First-principles data

With DFT-r2SCAN, we obtain for LiScPb [No. 216] a mass per unit volume of 5.60 g/cm³, an E$_{hull}$ (compound itself excluded from the hull) of 154 meV/atom and a cohesive energy of 3.20 eV atom⁻¹.

Experiment gives PbHfS3 (Pnma) a density of 6.84 g/cm³ (orthorhombic, X-ray density). With r²SCAN+rVV10, we obtain for PbHfS$_3$ [No. 62] a mass per unit volume of 7.02 g/cm³, an E$_{hull}$ (compound itself excluded from the hull) of 38 meV/atom and a cohesive energy of 5.14 eV atom⁻¹.

Calculations on amorphous SiO$_2$–P$_2$O$_5$–Al$_2$O$_3$ (90.1 mol% SiO$_2$, 7.1 mol% P$_2$O$_5$, 2.7 mol% Al$_2$O$_3$) with r²SCAN+rVV10 (remark: a learned potential made the glass) yield a mass density ρ$_m$ of 2.274 g/cm³, an E of 62.800 GPa, a mean cationic coordination number ⟨CN⟩ of 4.005, an average bond length d$_{avg}$ of 1.616 angstrom and a formation energy per atom of -2.872 eV atom⁻¹.

As measured, NaHS (rhombohedral, R-3m) has a density of 1.79 g/cm³. Calculations on NaHS [No. 87] with DFT-r2SCAN yield a mass per unit volume of 1.784 g/cm³, a mean nearest-neighbor separation of 1.864 angstrom, a unit cell dimension a of 7.306 angstrom, a unit-cell edge length c of 7.823 angstrom and an average Na-site bond length (4 nearest neighbors) of 2.884 angstrom.

With r²SCAN+rVV10, we obtain for ZnSiAsP [No. 9] a mass per unit volume of 4.15 g/cm³, an E$_{hull}$ (compound itself excluded from the hull) of 3 meV/atom and a cohesive energy of 3.60 eV atom⁻¹.

With DFT-r2SCAN, we obtain for amorphous Fe67B22C6Ta5 (remark: a learned potential made the glass) a dens. of 8.00 g/cm³.

With r²SCAN+rVV10, we obtain for Ag2TaSbO6 [R-3] a mass per unit volume of 8.62 g/cm³, an E$_{hull}$ (compound itself excluded from the hull) of 16 meV/atom and a cohesive energy of 5.17 eV atom⁻¹.

With r²SCAN+rVV10, we obtain for amorphous Sn$_{13}$Ge$_{37}$Te$_{29}$Se$_{21}$ (at.%) (remark: a learned potential made the glass) a dens. of 5.42 g/cm³.

Measurements on Tl3SiTe3 (P-1) find a density of 7.37 g/cm³ (triclinic, X-ray density from lattice parameters). Calculations on Tl$_3$SiTe$_3$ [No. 2] with r²SCAN+rVV10 yield a mass per unit volume of 7.25 g/cm³, an E$_{hull}$ (compound itself excluded from the hull) of -28 meV/atom and a cohesive energy of 3.06 eV atom⁻¹.

Calculations on PdIn2 [Fm-3m] with DFT-r2SCAN yield a mass per unit volume of 8.54 g/cm³, an E$_{hull}$ (compound itself excluded from the hull) of 9 meV/atom, a cohesive energy of 3.45 eV atom⁻¹ and a DOS at the Fermi level of 0.37 per eV per atom.

Calculations on FeV3(PO4)6 [R3] with r²SCAN+U yield a mass per unit volume of 3.01 g/cm³ and an E$_{hull}$ (compound itself excluded from the hull) of 38 meV/atom.

With DFT-r2SCAN, we obtain for Ca$_2$SnSiTe$_6$ [No. 62] a mass per unit volume of 4.31 g/cm³, an E$_{hull}$ (compound itself excluded from the hull) of 149 meV/atom and a cohesive energy of 3.29 eV atom⁻¹.

Calculations on TbPoF [No. 198] with DFT-r2SCAN yield a mass per unit volume of 9.14 g/cm³ and an E$_{hull}$ (compound itself excluded from the hull) of 105 meV/atom.

Calculations on TaCo$_3$CuAs$_4$ [No. 11] with r²SCAN+rVV10 yield a mass per unit volume of 9.52 g/cm³, an E$_{hull}$ (compound itself excluded from the hull) of 66 meV/atom, a cohesive energy of 4.66 eV atom⁻¹ and a DOS at the Fermi level of 0.41 per eV per atom.

With DFT-r2SCAN, we obtain for La$_2$GeS [No. 166] a mass per unit volume of 5.54 g/cm³, an E$_{hull}$ (compound itself excluded from the hull) of 35 meV/atom and a DOS at the Fermi level of 0.20 per eV per atom.

With r²SCAN+rVV10, we obtain for amorphous Al$_2$O$_3$–CaO–GeO$_2$ (38.9 mol% Al$_2$O$_3$, 34.7 mol% CaO, 26.4 mol% GeO$_2$) (remark: a learned potential made the glass) a mass density ρ$_m$ of 3.319 g/cm³, an E of 97.223 GPa, a mean cationic coordination number ⟨CN⟩ of 4.838, an average bond length d$_{avg}$ of 1.997 angstrom and a formation energy per atom of -2.943 eV atom⁻¹.

With r²SCAN+rVV10, we obtain for ZnSb2 [I4122] a mass per unit volume of 6.27 g/cm³, an E$_{hull}$ (compound itself excluded from the hull) of 77 meV/atom, a cohesive energy of 2.40 eV atom⁻¹ and a DOS at the Fermi level of 0.02 per eV per atom.

With DFT-r2SCAN, we obtain for La2AgZn3Sn4 [P-4m2] a mass per unit volume of 7.37 g/cm³.

With r²SCAN+rVV10, we obtain for amorphous ZnO–Ga$_2$O$_3$ (77.3 mol% ZnO, 22.7 mol% Ga$_2$O$_3$) (remark: a learned potential made the glass) a mass density ρ$_m$ of 5.289 g/cm³, an E of 89.6 GPa, a mean cationic coordination number ⟨CN⟩ of 4.21, an average bond length d$_{avg}$ of 1.940 angstrom and a formation energy per atom of -1.73 eV atom⁻¹.

With r²SCAN+rVV10, we obtain for ZnGaSe$_2$ [No. 164] a mass per unit volume of 5.44 g/cm³, an E$_{hull}$ (compound itself excluded from the hull) of 203 meV/atom and a cohesive energy of 3.08 eV atom⁻¹.

With r²SCAN+rVV10, we obtain for BiScSe$_3$ [No. 62] a mass per unit volume of 6.15 g/cm³, an E$_{hull}$ (compound itself excluded from the hull) of 17 meV/atom and a cohesive energy of 4.16 eV atom⁻¹.

Calculations on SrYAuSe$_3$ [No. 63] with DFT-r2SCAN yield a mass per unit volume of 6.619 g/cm³, a mean nearest-neighbor separation of 2.740 angstrom, a unit cell dimension a of 4.145 angstrom, a b-axis lattice constant of 13.81 angstrom, a unit-cell edge length c of 10.70 angstrom and an average Au-site bond length (4 nearest neighbors) of 2.625 angstrom.

With r²SCAN+U, we obtain for NaCaCoF6 [P321] a mass per unit volume of 3.21 g/cm³.

With DFT-r2SCAN, we obtain for TaAu$_2$ [No. 139] a mass per unit volume of 18.28 g/cm³, an E$_{hull}$ (compound itself excluded from the hull) of 13 meV/atom, a cohesive energy of 5.02 eV atom⁻¹ and a DOS at the Fermi level of 0.53 per eV per atom.

Calculations on PbPt$_2$O$_6$ [No. 162] with DFT-r2SCAN yield a mass per unit volume of 10.42 g/cm³, an E$_{hull}$ (compound itself excluded from the hull) of 59 meV/atom, a cohesive energy of 4.20 eV atom⁻¹ and a DOS at the Fermi level of 0.16 per eV per atom.

With r²SCAN+rVV10, we obtain for Na$_6$O(SO$_4$)$_2$ [No. 225] a mass per unit volume of 2.62 g/cm³, an E$_{hull}$ (compound itself excluded from the hull) of -11 meV/atom and a cohesive energy of 4.18 eV atom⁻¹.

Calculations on In$_9$GaSnPb [No. 25] with DFT-PBEsol yield a mass per unit volume of 7.739 g/cm³, a mean nearest-neighbor separation of 3.164 angstrom, a unit cell dimension a of 4.784 angstrom, a b-axis lattice constant of 5.041 angstrom, a unit-cell edge length c of 12.71 angstrom and a Sn–neighbour distance averaged over the 12 closest atoms of 3.331 angstrom.

Calculations on AgCdAlTe3 [I-42d] with DFT-r2SCAN yield a mass per unit volume of 5.42 g/cm³, an E$_{hull}$ (compound itself excluded from the hull) of 7 meV/atom and a cohesive energy of 2.86 eV atom⁻¹.

With r²SCAN+U, we obtain for Ni$_3$WO$_6$ [No. 146] a mass per unit volume of 7.33 g/cm³ and an E$_{hull}$ (compound itself excluded from the hull) of 56 meV/atom.

Calculations on amorphous SiO$_2$–B$_2$O$_3$–Al$_2$O$_3$ (55.1 mol% SiO$_2$, 23.2 mol% B$_2$O$_3$, 21.7 mol% Al$_2$O$_3$) with r²SCAN+rVV10 (remark: a learned potential made the glass) yield a mass density ρ$_m$ of 2.336 g/cm³, an E of 62.561 GPa, a mean cationic coordination number ⟨CN⟩ of 3.734, an average bond length d$_{avg}$ of 1.602 angstrom and a formation energy per atom of -2.860 eV atom⁻¹.

Calculations on HgZnSSe [R3m] with DFT-PBEsol yield a mass per unit volume of 6.555 g/cm³, a mean nearest-neighbor separation of 2.405 angstrom, a unit cell dimension a of 4.072 angstrom, a unit-cell edge length c of 19.95 angstrom and an average Hg-site bond length (4 nearest neighbors) of 2.559 angstrom.

Calculations on Na2H(BH4) [R3m] with DFT-r2SCAN yield a mass per unit volume of 1.20 g/cm³, an E$_{hull}$ (compound itself excluded from the hull) of 51 meV/atom and a cohesive energy of 2.81 eV atom⁻¹.